Computed values

At the DFT (PBE) level, cubic NiSi2 (No. 225) shows a unit cell volume of 161.4 Å³, a number of formula units Z of 4 and a volume per atom of 13.45 Å³.

At the DFT (PBEsol) level, tetragonal ZrSiO4 (No. 141) shows a unit cell volume of 262.2 Å³ and a number of formula units Z of 4.

According to r2SCAN meta-GGA, trigonal Mo4BCP2 (No. 164) has a unit cell volume of 102.3 Å³ and a number of formula units Z of 1.

At the DFT-LDA level, orthorhombic Ge2O3 (No. 63) shows a unit cell volume (Z = 4) of 220.8 Å³ and a volume per atom of 11.04 Å³.

At the MS-B86bl level, IrRh (I41/amd) shows a unit cell volume of 110.2 Å³ and a number of formula units Z of 4.

At the r²SCAN+U+rVV10 level, monoclinic NiMnO4H2 (No. 6) shows a unit cell volume of 67.92 Å³ and a number of formula units Z of 1.

According to B3LYP, Ba3GeS5 (Pnma) has a unit cell volume (36 atoms) of 1066 Å³ and a volume per atom of 29.62 Å³.

According to DFT (PBEsol), CrIrPd6 (P4/mmm) (remark: doubtful) has a unit cell volume of 114.5 Å³ and a number of atoms in the cell of 8.

According to r²SCAN+rVV10, orthorhombic BiMgO4B (No. 62) has a unit cell volume (28 atoms) of 341.3 Å³ and a volume per atom of 12.19 Å³.

At the DFT (PBEsol) level, wurtzite AlN (P63mc) shows a unit cell volume (4 atoms) of 41.81 Å³.

At the r²SCAN+U level, orthorhombic TiNi2BaO6 (No. 40) shows a unit cell volume of 548.0 Å³ and a number of atoms in the cell of 40.

According to r2SCAN meta-GGA, orthorhombic ZnLi2GeS4 (No. 42) has a unit cell volume of 629.0 Å³ and a number of atoms in the cell of 32.